crystal, space group, method, result
tetragonal barium peroxide, -, r²SCAN, cell volume 99.55 Å³; number of formula units Z 2
monoclinic KCu2MnCl6, C2/c, r2SCAN+U+rVV10, cell volume (Z = 4) 994.4 Å³; volume per atom 24.86 Å³